DFT results

Formula & Space group & Case & Method & Surface energy referenced to the bulk and molecular H$_{2}$ [J/m²] \\
\hline
GeSi$_{5}$ & Imm2 & (010) slab, 5.8 Å layer with hydrogen surface passivation & PET-OMat-S (machine-learned potential) & 0.080 \\